Compound	Symmetry	Theory	Result
F₂FeO₆S₂	C2	B3LYP	unit cell volume (22 atoms) 316.8 Å³
SrPt4In	F-43m	r²SCAN	conventional cell volume (24 atoms) 453.8 Å³; volume per atom 18.91 Å³
ordered Sc₂Se₁.₅Te₁.₅	Cm	r2SCAN+D3(BJ)	unit cell volume (20 atoms) 531.8 Å³; volume per atom 26.59 Å³
Ag₁₄O₃₇Sb₁₂	R3	r²SCAN	unit-cell volume (hexagonal axes, Z = 3) 2531 Å³
ClRb	R3m	r²SCAN	volume of the unit cell (hexagonal axes) 433.3 Å³; number of atoms in the cell 12; volume per atom 36.11 Å³
hcp Pb	P6₃/mmc	MEAM (force field)	cell volume V (2 atoms) 60.67 Å³; volume per atom 30.34 Å³
AlCrO₆Sn	P4₂nm	r2SCAN+U	conventional cell volume 180.7 Å³; number of formula units Z 2; volume per atom 10.04 Å³
Ba2GaNbO6	Fm-3m	MACE-MPA-0+D3(BJ) (machine-learned potential)	unit cell volume 533.4 Å³; number of atoms in the cell 40
Sc2HfRh	P4/mmm	r²SCAN	volume of the unit cell 79.56 Å³; number of formula units Z 1
NNa₂	Immm	optB86b-vdW	unit cell volume 1466 Å³; number of formula units Z 20
La₄S₂SbSi	Imma	SevenNet-0 (machine-learned potential)	volume of the conventional unit cell 925.1 Å³; number of atoms in the cell 32
InSbTeZn	R3m	r2SCAN+rVV10	unit cell volume (hexagonal axes, 12 atoms) 377.5 Å³